First-principles data

YPd3Sn2 [P6_3/mmc]; r2SCAN; real part ε_1 of the complex permittivity for 633 nm light -4.0; imaginary relative permittivity (2nk) at 633 nm 13
ZrNi2ZnAl4 [I4/mmm]; r2SCAN; real part ε_1 of the complex permittivity for 633 nm light 5.8; imaginary relative permittivity (2nk) at 633 nm 15
SrAl7 [Fm-3m]; r2SCAN; real part ε_1 of the complex permittivity for 633 nm light -35; imaginary relative permittivity (2nk) at 633 nm 34
Ba3Pd4Ag2 [C2/m]; r2SCAN; real part ε_1 of the complex permittivity for 633 nm light 0.94; imaginary relative permittivity (2nk) at 633 nm 12